First-principles data

Ac₂CoMnO₆ [Fm3̄m, #225] by r2SCAN+U => mean atomic spin moment of cobalt including its induced spin density 3 Bohr magnetons, mean atomic spin moment of manganese including its induced spin density 3 Bohr magnetons
TiCl3 [P-1] by r2SCAN+U+rVV10 => mean atomic spin moment of titanium including its induced spin density 1 Bohr magnetons
Ca2FeGaO5 [Pnma] by DFT (r2SCAN) => mean atomic spin moment of iron including its induced spin density 4.75 Bohr magnetons
nickel fluosilicate [P3̄1c, #163] by r2SCAN+U => mean atomic spin moment of nickel including its induced spin density 2 Bohr magnetons
Ba₂IrO₆ [P6₃mc, #186] by DFT (r2SCAN) => mean atomic spin moment of iridium including its induced spin density 0.98 Bohr magnetons
BaLa₂ScO₅ [Immm, #71] by DFT (r2SCAN) => mean atomic spin moment of barium including its induced spin density 0.49 Bohr magnetons, mean atomic spin moment of lanthanum including its induced spin density 0.16 Bohr magnetons
MnH₁₀C₈O₁₂ [P1̄, #2] by r2SCAN+U+rVV10 => mean atomic spin moment of manganese including its induced spin density 5 Bohr magnetons
Zr4CrZn3 [P4/mmm] by DFT (r2SCAN) => mean atomic spin moment of chromium including its induced spin density 1.57 Bohr magnetons